SevenNet-l3i5 (machine-learned potential) predicts that Mg2Ba2P2O (I4/mmm) has a unit-cell volume (Z = 2) of 322.6 Å³ and a volume per atom of 23.04 Å³.
DFT-r2SCAN predicts that ZrGe2C3 (Imm2) has a unit-cell volume of 161.7 Å³ and a number of formula units Z of 2.